Calculated properties

formula, symmetry, system, theory, remark, effective mass of electrons [m_e]
Ta2NbPO10, Cm, on the lattice of Ta2NbVO10, DFT-PBEsol, doubtful, 1.29